Calculated properties

Within GGA-PBEsol, V3Hf (Fm-3m, cubic) is found to have a lowest zone-center optical phonon frequency (negative if imaginary) of 115.9 1/cm.

Ni2EuSi2 (I4/mmm, tetragonal) was studied in r²SCAN, where its electronic DOS at the Fermi energy equals 0.87 per eV per atom.